crystal	symmetry	case	theory	result	experimental value
MnNi8Y3	R-3m, rhombohedral	-	r²SCAN	total magnetic moment per atom 0.43 Bohr magnetons per atom	-
B2 AlRu	Pm-3m, cubic	-	r²SCAN	bulk modulus B 222 GPa	bulk modulus 208 GPa
ordered Cs1.5Rb0.5O	P-3m1, trigonal	-	r2SCAN+rVV10	elastic shear modulus 5 GPa; Young's modulus 12 GPa	-
BaLuN5Ta2	P4/mmm, tetragonal	-	r²SCAN	atomic volume 13.8 Å3/atom	-
TiTaAl2	I4/mmm	-	GGA-PBEsol	E_f -0.33 eV per atom	-
BrCu	R3m, rhombohedral	-	rev-vdW-DF2	crystal density 5.35 g cm⁻³; energy above the convex hull of competing phases 105 meV atom⁻¹	BrCu (F-43m): density 5.05 g/cm³
CuLa2PtSn4	I-42m, tetragonal	-	r²SCAN	atomic volume 24.8 Å3/atom	-
half-Heusler RuSbTa	-	-	PET-OMAD-S (machine-learned potential)	atomic volume 19.1 Å3/atom	-
N12Na2Zn	I-42m, tetragonal	-	r²SCAN	E_f 0.18 eV per atom	-
GaGeO6Sb	P42nm, tetragonal	temperature: 300	PET-MAD, anharmonic (SCPH), static frequency at 300 K, on a structure that the potential relaxed and DFT didn't	lowest static optical phonon frequency at Γ (SCPH, ML potential, 300 K) 123 cm^-1	-
ClF3Si	P21, monoclinic	-	r2SCAN+rVV10	E_f -2.92 eV per atom	-
Lu	P63/mmc, hexagonal	ε_[0001] = -1%, uniaxial	r²SCAN	(ρλ)_ab 15.28 10⁻¹⁶ Ω m²; c-axis resistivity–mean free path product 5.920 10⁻¹⁶ Ω m²; strain energy 0.879 meV atom⁻¹; uniaxial stress (tension positive) -0.921 GPa	-
KI3Cl2	P21/m	-	r2SCAN+rVV10	total magnetic moment per atom 0.00 Bohr magnetons per atom	-
BiSbS3	C2/m	-	PBE+D3(BJ)	E_f -0.36 eV per atom	-
PbSe4Tl4	P21/c, monoclinic	-	r2SCAN+rVV10	bulk modulus B 26 GPa	-
LaNaS2	Cmmm, orthorhombic	-	r²SCAN	total magnetic moment per atom 0.00 Bohr magnetons per atom	-